DFT results

1. HgCl2 (Pnma): HSE computed band-gap energy 4.13 eV [experiment: band gap = 4.4 eV]
2. AgTiF$_{6}$ (P-1), (001)-plane biaxial strain: +1.5%, cell clamped out of plane: GGA-PBEsol computed band-gap energy 0.19 eV
3. SnCdO$_{2}$ (Pmm2), at a pressure of 4 GPa: r2SCAN+D3(BJ) m$_{h}$* (harmonic average over directions) 0.378 m_e
4. Cd$_{3}$ZnMg$_{2}$Se$_{6}$ (P1): GGA-PBEsol E$_{form}$ -0.79 eV atom⁻¹
5. Ba5Bi2Sb (Pbam): r2SCAN+rVV10 main component V$_{zz}$ of the EFG tensor at Bi 10.0 ×10²¹ V/m², EFG asymmetry parameter η at the Bi site 0.03, Bi quadrupolar coupling magnitude 102 MHz, highest Bi NQR frequency 17.0 MHz, main component V$_{zz}$ of the EFG tensor at Sb 13.9 ×10²¹ V/m², EFG asymmetry parameter η at the Sb site 0.34
6. SrNaP (R-3m): PET-OMat-S (machine-learned potential) softest optical mode frequency at q = 0 (negative if unstable) 78.75 cm-1, lattice thermal conductivity (κ$_{xx}$ + κ$_{yy}$ + κ$_{zz}$)/3 at 300 K 2.243 W/(m·K), 300 K lattice thermal conductivity (LTC) transverse to the c axis 2.477 W/(m·K), κ$_{ph}$ ∥ c at 300 K 1.775 W/(m·K), isotropic average of the lattice thermal conductivity tensor at 300 K in the absence of isotopic disorder 2.245 W/(m·K)
7. Ta$_{3}$SbO$_{9}$ (P2$_{1}$/m): HSE computed band-gap energy 3.70 eV
8. FeAs$_{2}$O$_{4}$ (P4$_{2}$/mbc): r2SCAN+U+rVV10 bulk modulus 66 GPa
9. molybdenum diboride (R-3m), (01-18) facet: GGA-PBEsol γ$_{surf}$ 2.46 J/m^2
10. CrS$_{2}$H (Pnma): r²SCAN E_above_hull 0.0 meV/atom, cohesive energy 3.66 eV atom⁻¹, mass per unit volume 3.21 g/cm^3
11. FeGa$_{2}$S$_{4}$ homobilayer: r2SCAN+rVV10 (remark: this method failed a lab check: work of separation) interlayer separation energy 0.263 J/m^2
12. RhNiNaCl$_{6}$ (P-31c): r2SCAN+U shifted to the HSE06 gap lowest photon energy with direct absorption coefficient α$_{dir}$ ≥ 1 μm⁻¹ 3.55 eV, computed absorption threshold measured from the band-gap energy 0.07 eV, lowest photon energy with direct absorption coefficient α$_{dir}$ ≥ 10 μm⁻¹ 3.67 eV, direct absorption coefficient at 589 nm 0.00 per μm, ideal solar cell efficiency for a 0.5 μm thick absorber with direct absorption only 1.1 %
13. Sc$_{5}$La (Cm): r²SCAN shortest Sc–Sc distance 3.18 angstrom, d$_{NN}$(La–Sc) 3.27 angstrom
14. RhNi$_{4}$Sc (F-43m): r²SCAN C11 298 GPa, C12 132 GPa, C44 95.2 GPa
15. TiHfScMgO$_{6}$ (R3): r²SCAN modulus of elasticity in shear 84 GPa, tensile modulus 218 GPa
16. TiHf$_{2}$N (Immm): PBEsol + spin-orbit coupling transition temperature T$_{c}$ calculated with μ* set to 0.10 0.27 K, transition temperature T$_{c}$ calculated with μ* set to 0.16 0.00 K
17. C2H12Ga2N2 (P21/c), at 1 GPa: HSE06+BSE binding energy E$_{b}$ of the lowest-energy direct exciton 1.132 eV, energy of the first bright exciton 5.026 eV, BSE refractive index at 589 nm 1.865
18. Ag3VSe2S2 (Cmm2), (010) surface, ending in half a plane of Ag over S, from the bulk band edges: HSE surface ionisation energy 6.77 eV
19. double perovskite WCoCa$_{2}$O$_{6}$: r2SCAN+U rms vibrational amplitude of calcium along a single axis at T = 298 K 0.084 angstrom, rms vibrational amplitude of cobalt along a single axis at T = 298 K 0.068 angstrom, rms vibrational amplitude of tungsten along a single axis at T = 298 K 0.057 angstrom, rms vibrational amplitude of oxygen along a single axis at T = 298 K 0.082 angstrom
20. ordered Rb$_{1.5}$Na$_{0.5}$CuCl$_{4}$ (C2/m): r2SCAN+rVV10 volume 27.9 Å³/atom
21. MoW gate electrode on silica: r²SCAN (remark: a learned potential made the glass) Φ$_{m}$,eff 4.08 eV, work function of the separated electrode 4.04 eV, work of separation W$_{sep}$ without relaxation 1.97 J/m^2
22. CsSm(CO3)2 (C2/c), Zr on Sm's site: r2SCAN with HSE06 band edges N$_{unpaired}$ (excluding 4f, q = +1) 0.00, N$_{unpaired}$ (excluding 4f, q = 0) 1
23. VRhSe$_{4}$ (Cm): r2SCAN+rVV10 average net Bader charge per Rh atom 0.23 e, average net Bader charge per V atom 1.42 e, average net Bader charge per Se atom -0.41 e
24. NaC$_{10}$NF$_{14}$ (P-1): r2SCAN + spin-orbit coupling SOC-induced valence-band spin splitting 0.00 meV, spin-splitting coefficient α$_{VB}$ 0.00 eV Å, spin-splitting energy ΔE (CB) 0.00 meV, conduction band spin splitting parameter α$_{c}$ 0.00 eV Å